Formula & Symmetry & Case & Theory & Remark & Lowest stable charge [e] \\
\hline
HfZrO4 & Pc & N on O's site next to a vacancy of O, an ordered alloy & HSE06 & a level of N_O–v_O may be missing; shallow levels aren't counted & -3 \\
HfO2 & Pca21 & Ti on Hf's site & HSE06 & shallow levels aren't counted & -2 \\